{"compound": "MnV2Te4", "space_group": "C2/m, monoclinic", "method": "DFT-r2SCAN", "saturation magnetic polarisation Js [T]": 0.59, "P(EF) [%]": 100}
{"compound": "Cu3OF5", "space_group": "P1, triclinic", "method": "DFT-r2SCAN", "saturation magnetic polarisation Js [T]": 0.12, "P(EF) [%]": -45}